Calculated properties

## ZnRbAs (#194)
r2SCAN+rVV10 results
net moment m per formula unit: 0.00 Bohr magnetons

## Pd₂Ca₇Sr (#225)
DFT (r2SCAN) results
net moment m per formula unit: 0.00 Bohr magnetons